DFT results

At the r²SCAN with independent particles and HSE06's gap level, CdCu2SiSeS3 in Cm shows a polarization anisotropy of the absorption onset of 0.10 eV, a high-frequency dielectric constant ε_∞ in the independent-particle approximation of 6.55, a theoretical maximum solar cell efficiency for a film 500 nm thick of 17.3 % and a linear absorption coefficient at a wavelength of 589 nm of 0.00 per μm. At the r²SCAN+U with independent particles and r²SCAN+U's gap level, bixbyite-type Ti2O3 shows a polarization anisotropy of the absorption onset of 0.00 eV, a high-frequency dielectric constant ε_∞ in the independent-particle approximation of 6.21, a linear absorption coefficient at a wavelength of 589 nm of 8.65 per μm and a theoretical maximum solar cell efficiency for a film 30 nm thick of 4.3 %. Experimentally, Ti2O3 (R-3c) has an electronic permittivity of 31.2 (in the basal plane, IR reflectance oscillator fit).